First-principles data

Q: What does r²SCAN give for an AgInS2(110) slab (space group Pna2_1) (AgS-terminated, with AgS and InS beneath)?
A: The surface energy σ is 0.53 J/m2.

Task: estimate the r2SCAN+rVV10 result for an AlTe(20-1) slab (space group C2/m).
Answer: surface energy σ 0.11 J/m2

Task: estimate the r²SCAN result for a NbNiSi(010) slab (space group Cmcm).
Answer: surface energy σ 2.52 J/m2

Q: What does r²SCAN give for a Sr2Pd2Ge(010) slab (space group Fdd2) (terminated by half a layer of Ge, with Sr beneath)?
A: The surface energy σ is 0.93 J/m2.

Q: What does r2SCAN+rVV10 give for a TlBi2F7(110) slab (space group P2_1/c) (remark: perhaps lowered by a distortion)?
A: The surface energy σ is 0.34 J/m2.

Task: estimate the PET-OMAD-S (machine-learned potential) result for a Ta3V2C5(110) slab (space group I4/mmm) (6.5 Å thin film).
Answer: surface energy σ 1.54 J/m2

Q: What does r²SCAN give for a Co5Ni4(301) slab (space group I4/mmm) (Co5Ni4-terminated, with Co5Ni4 beneath)?
A: The surface energy σ is 2.27 J/m2.

Task: estimate the r²SCAN result for the (110) surface of Zr2Ni3Si4 (space group Cmce) (no spin).
Answer: surface energy σ 2.02 J/m2

Task: estimate the r2SCAN+rVV10 result for a PbSe3(301) slab (space group P-42_1m).
Answer: surface energy σ 0.32 J/m2

Task: estimate the r2SCAN+rVV10 result for a Cu3TaTe4(111) slab (space group Fmm2) (remark: may be polar).
Answer: surface energy σ 0.58 J/m2

Task: estimate the r²SCAN result for a SrAuHg4(11-20) slab (space group P-6).
Answer: surface energy σ 0.36 J/m2

Q: What does r²SCAN give for the (10-14) surface of LaCuSb (space group P63/mmc)?
A: The surface energy σ is 0.84 J/m2.